formula & symmetry & case & method & remark & ε_s & experimental value \\
\hline
ZnMg2Te3 & Cc & - & r²SCANh & - & 8.1 & - \\
defect chalcopyrite cadmium gallium selenide & - & - & r²SCAN and r²SCAN+rVV10 & - & 9.8 & static permittivity = 8.2 (along c) \\
aluminum arsenide (AlAs) & - & (001) in-plane biaxial strain of -2% & DFT (PBEsol) & - & 11.4 & unstrained AlAs (zincblende, F-43m): static permittivity = 10.1 (298 K) \\
WHfMn2O8 & Cmmm & - & r²SCAN+U and HSE06 & - & 26.8 & - \\
CaSrSeS & R3m & - & r²SCAN and r²SCAN+rVV10 & - & 10.5 & - \\
MgK2SiS4 & I-42m & - & r2SCAN meta-GGA & - & 7.1 & - \\
gadolinium tantalate (GdTaO4) & I41/a & - & r²SCAN, with HSE06's ε∞ & - & 17.9 & - \\
CsSmCdTe3 & Cmcm & - & r²SCAN and r²SCAN+rVV10 & - & 12.0 & - \\
AlIn4AgTe8 & P-42m & - & r²SCAN and r²SCAN+rVV10 & - & 11.9 & - \\
Ti2Ba3O7 & Fmm2 & P = 2.5 GPa & r2SCAN meta-GGA & - & 51.1 & - \\
LiRbGeF6 & P312 & sheared by +1.2% between the [0001] and [1-100] axes & r2SCAN meta-GGA & - & 4.8 & - \\
ordered MgTe0.25Se0.75 & R3m & - & r²SCAN and r²SCAN+rVV10 & - & 6.9 & - \\
Al2O3 & Pbcn & - & r2SCAN meta-GGA & - & 11.6 & Al2O3 (α, corundum, R-3c): static permittivity = 9.5 (at 1 MHz) \\
Au2Rb5CsBr4 & C2/m & -1.5% biaxial strain in (001), no Poisson relaxation & DFT (PBEsol) & - & 5.5 & - \\
Co(N2H5)2(SO4)2 & P-1 & - & r²SCAN+U+rVV10 and HSE06 & - & 5.9 & - \\
samarium orthoantimonate (SmSbO4) & P-1 & - & r²SCANh & - & 13.8 & - \\
V2InLuO8 & I-4 & - & DFT (PBEsol) & - & 18.9 & - \\
ErRbO2 & R-3m & - & r2SCAN meta-GGA & - & 14.1 & - \\
AgCu2NbSe4 & P-42m & - & r²SCAN and r²SCAN+rVV10 & - & 6.9 & - \\
Na2CsAsSe4 & I-42m & - & DFT (PBEsol) & doubtful & 8.4 & - \\
GaAsO3 & Cm & - & r2SCAN meta-GGA & - & 9.1 & - \\
palmierite-type barium orthovanadate & - & P = 4 GPa & r2SCAN meta-GGA & - & 16.1 & Ba3V2O8 (R-3m) at ambient pressure: static permittivity = 11 (ceramic, at microwave frequency) \\
La6FeSn2S14 & P3 & - & r²SCAN and HSE06 & - & 18.3 & - \\
TlRbSiSe3 & P1 & - & DFT (PBEsol) & - & 12.4 & - \\